Calculated properties

trigonal CoNi₂InSb in P3m1, in the PdNi₂InSb lattice
functional: vdW-DF-cx
calculated bandgap energy: 0.00 eV

KTaO2 in P63/mmc
functional: HSE06
calculated bandgap energy: 1.95 eV

Zr(AsO4)F in C2/m
functional: HSE06
calculated bandgap energy: 6.50 eV

rhombohedral BaHf(BO₃)₂ in R3̄c
functional: HSE06
calculated bandgap energy: 6.59 eV

triclinic C₃₀H₃₄O₂ in P1̄
functional: HSE06
calculated bandgap energy: 4.01 eV

Rh6Ga5Ge in Cmmm
functional: r²SCAN
calculated bandgap energy: 0.00 eV

CuBSe2 in Pna21
functional: N12-SX
calculated bandgap energy: 2.68 eV

tetragonal TaMn₂Pd₉ in P4/mmm
functional: r²SCAN
calculated bandgap energy: 0.00 eV